Computed values

DFT-r2SCAN gives monoclinic Mg16AgZn12 (space group Cm, monoclinic) an E_hull of 38 meV/atom, an E_coh per atom of 1.74 eV per atom, a Fermi-level density of states of 0.32 per eV per atom, a γ_band of 22.0 mJ/(mol K²) and a density of 4.08 g cm⁻³.